* Cu2Si2AsP3 [C2, #5], 600 K: r²SCAN (remark: metallic, and in good metals electrons carry most of the heat; the lattice part leaves out scattering by electrons, so may be too high) phonon thermal conductivity along the a axis 5.4 W/m-K, lattice thermal conductivity along the b axis 3.8 W/m-K, κL along c 5.5 W/m-K
* lanthanum indium sulfide LaInS3 [P21/m, #11], 300 K: r2SCAN+rVV10 phonon thermal conductivity (κph) 2.7 W/m-K, phonon thermal conductivity of the isotopically pure crystal 2.7 W/m-K, lattice thermal conductivity κL for 100 nm grains 1.9 W/m-K, lattice thermal diffusivity 1.8 mm²/s, CV 1.47 MJ/(m³ K), heat-capacity-weighted anharmonic linewidth-to-frequency ratio in percent 2.9
* lanthanum tantalum nitride LaTaN3 [Cm, #8], 600 K: r²SCAN phonon thermal conductivity along the a axis 3.0 W/m-K, lattice thermal conductivity along the b axis 5.2 W/m-K, κL along c 2.7 W/m-K
* stannite-type copper cadmium tin selenide, 300 K: r²SCAN phonon thermal conductivity along the a axis 5.8 W/m-K, lattice thermal conductivity along the b axis 5.8 W/m-K, κL along c 4.9 W/m-K [observed: thermal conductivity = 1.01 W/(m K) (stannite, 298 K), thermal conductivity = 1.01 W/(m K)]
* IrSe2F [R3m, #160], 300 K: r2SCAN+rVV10 phonon thermal conductivity (κph) 9.7 W/m-K, phonon thermal conductivity of the isotopically pure crystal 9.8 W/m-K, lattice thermal conductivity κL for 100 nm grains 5.4 W/m-K, lattice thermal diffusivity 5.2 mm²/s, CV 1.85 MJ/(m³ K), heat-capacity-weighted anharmonic linewidth-to-frequency ratio in percent 1.7
* Mg2SiO4 (magnesium orthosilicate) [Cmc21, #36], 600 K: r²SCAN phonon thermal conductivity along the a axis 7.5 W/m-K, lattice thermal conductivity along the b axis 3.9 W/m-K, κL along c 4.8 W/m-K
* ZnGa2TeSe3 [P1, #1], 600 K: r2SCAN+rVV10 phonon thermal conductivity (κph) 3.5 W/m-K, phonon thermal conductivity of the isotopically pure crystal 3.6 W/m-K, lattice thermal conductivity κL for 100 nm grains 2.3 W/m-K, lattice thermal diffusivity 2.2 mm²/s, CV 1.61 MJ/(m³ K), heat-capacity-weighted anharmonic linewidth-to-frequency ratio in percent 2.0
* CdVO3Cl [Pnma], at 300 K: r²SCAN phonon thermal conductivity (κph) 1.9 W/m-K, phonon thermal conductivity of the isotopically pure crystal 1.9 W/m-K, lattice thermal conductivity κL for 100 nm grains 1.7 W/m-K, lattice thermal diffusivity 0.96 mm²/s, CV 1.99 MJ/(m³ K), heat-capacity-weighted anharmonic linewidth-to-frequency ratio in percent 4.6
* CsDyS2 [P63/mmc], at 300 K: r2SCAN+rVV10 phonon thermal conductivity (κph) 4.1 W/m-K, phonon thermal conductivity of the isotopically pure crystal 4.1 W/m-K, lattice thermal conductivity κL for 100 nm grains 2.8 W/m-K, lattice thermal diffusivity 3.0 mm²/s, CV 1.38 MJ/(m³ K), heat-capacity-weighted anharmonic linewidth-to-frequency ratio in percent 1.6
* cobalt iron chromium oxide CoFeCrO4 [Imma, #74], 600 K: r2SCAN+U phonon thermal conductivity along the a axis 12 W/m-K, lattice thermal conductivity along the b axis 14 W/m-K, κL along c 11 W/m-K
* barium zirconium tin oxide Ba3ZrSn2O9 [P-3m1, #164], 600 K: r²SCAN phonon thermal conductivity (κph) 3.6 W/m-K, phonon thermal conductivity of the isotopically pure crystal 3.7 W/m-K, lattice thermal conductivity κL for 100 nm grains 3.0 W/m-K, lattice thermal diffusivity 1.3 mm²/s, CV 2.73 MJ/(m³ K), heat-capacity-weighted anharmonic linewidth-to-frequency ratio in percent 4.7
* CaZnPF [P4/nmm, #129], 300 K: r²SCAN phonon thermal conductivity along the a axis 5.9 W/m-K, lattice thermal conductivity along the b axis 5.9 W/m-K, κL along c 3.1 W/m-K
* BaMg2V2O8 [R-3], at 600 K: r²SCAN phonon thermal conductivity along the a axis 2.4 W/m-K, lattice thermal conductivity along the b axis 2.4 W/m-K, κL along c 1.2 W/m-K
* Na3RuO4 [C2/m], at 300 K: r²SCAN phonon thermal conductivity (κph) 2.2 W/m-K, phonon thermal conductivity of the isotopically pure crystal 2.2 W/m-K, lattice thermal conductivity κL for 100 nm grains 1.8 W/m-K, lattice thermal diffusivity 0.75 mm²/s, CV 2.85 MJ/(m³ K), heat-capacity-weighted anharmonic linewidth-to-frequency ratio in percent 3.5
* bismuth gallium oxide BiGaO3 [Pmc21, #26], 300 K: r²SCAN phonon thermal conductivity along the a axis 4.9 W/m-K, lattice thermal conductivity along the b axis 2.2 W/m-K, κL along c 1.7 W/m-K
* barium tin oxide BaSn3O4 [P-62c, #190], 300 K: r²SCAN phonon thermal conductivity along the a axis 1.9 W/m-K, lattice thermal conductivity along the b axis 1.9 W/m-K, κL along c 7.0 W/m-K
* GeS (germanium monosulfide) [P3m1, #156], 300 K: r2SCAN+rVV10 phonon thermal conductivity (κph) 10 W/m-K, phonon thermal conductivity of the isotopically pure crystal 11 W/m-K, lattice thermal conductivity κL for 100 nm grains 6.6 W/m-K, lattice thermal diffusivity 6.3 mm²/s, CV 1.60 MJ/(m³ K), heat-capacity-weighted anharmonic linewidth-to-frequency ratio in percent 1.6 [observed: GeS (Pnma): thermal conductivity = 2 W/(m K) (single crystal, 298 K, approximate)]
* Au2O3 (auric oxide) [Fdd2, #43], 300 K: r²SCAN phonon thermal conductivity (κph) 36 W/m-K, phonon thermal conductivity of the isotopically pure crystal 36 W/m-K, lattice thermal conductivity κL for 100 nm grains 14 W/m-K, lattice thermal diffusivity 15 mm²/s, CV 2.39 MJ/(m³ K), heat-capacity-weighted anharmonic linewidth-to-frequency ratio in percent 0.63
* clinopyroxene zinc metasilicate [C2/c, #15], 600 K: r²SCAN phonon thermal conductivity (κph) 2.1 W/m-K, phonon thermal conductivity of the isotopically pure crystal 2.1 W/m-K, lattice thermal conductivity κL for 100 nm grains 2.0 W/m-K, lattice thermal diffusivity 0.64 mm²/s, CV 3.28 MJ/(m³ K), heat-capacity-weighted anharmonic linewidth-to-frequency ratio in percent 6.6
* huntite-type neodymium ferroborate, 300 K: r2SCAN+U phonon thermal conductivity (κph) 3.8 W/m-K, phonon thermal conductivity of the isotopically pure crystal 3.8 W/m-K, lattice thermal conductivity κL for 100 nm grains 3.3 W/m-K, lattice thermal diffusivity 1.5 mm²/s, CV 2.59 MJ/(m³ K), heat-capacity-weighted anharmonic linewidth-to-frequency ratio in percent 2.2
* copper zinc fluoride CuZnF6 [R-3, #148], 300 K: r²SCAN (remark: metallic, and in good metals electrons carry most of the heat; the lattice part leaves out scattering by electrons, so may be too high) phonon thermal conductivity along the a axis 5.0 W/m-K, lattice thermal conductivity along the b axis 5.0 W/m-K, κL along c 7.3 W/m-K
* hexagonal YPO4 [P6222], at 600 K: r²SCAN phonon thermal conductivity (κph) 2.1 W/m-K, phonon thermal conductivity of the isotopically pure crystal 2.1 W/m-K, lattice thermal conductivity κL for 100 nm grains 1.9 W/m-K, lattice thermal diffusivity 0.83 mm²/s, CV 2.53 MJ/(m³ K), heat-capacity-weighted anharmonic linewidth-to-frequency ratio in percent 4.4
* Y4N2Se2S [C2/m, #12], 300 K: r²SCAN phonon thermal conductivity along the a axis 5.7 W/m-K, lattice thermal conductivity along the b axis 8.6 W/m-K, κL along c 5.4 W/m-K
* potassium tantalum oxide K2Ta4O11 [R-3c, #167], 300 K: r²SCAN phonon thermal conductivity (κph) 1.9 W/m-K, phonon thermal conductivity of the isotopically pure crystal 1.9 W/m-K, lattice thermal conductivity κL for 100 nm grains 1.7 W/m-K, lattice thermal diffusivity 0.75 mm²/s, CV 2.56 MJ/(m³ K), heat-capacity-weighted anharmonic linewidth-to-frequency ratio in percent 4.8